1. VLiF6 in C2/m, #12: DFT (r2SCAN) electron effective mass 12.00 electron masses
2. Ru2LaGeP in I4mm, #107: DFT (r2SCAN) mean Bader basin volume (La) 20.7 Å³, mean Bader basin volume (Ru) 17.5 Å³, mean Bader basin volume (Ge) 17.2 Å³, mean Bader basin volume (P) 16.8 Å³